According to PBEsol, SnC8Si (#1) (P1 order with 80% unlike pairs) has an energy of formation of 0.76 eV/atom.

According to r2SCAN, CsLiBr2 (#122) has an energy of formation of -1.87 eV/atom.